First-principles data

| Crystal | Symmetry | Theory | Real permittivity ε′ at 633 nm | Imaginary relative permittivity (2nk) at 633 nm |
|---|---|---|---|---|
| Hf2VAl | P4/mmm | DFT (r2SCAN) | 10 | 23 |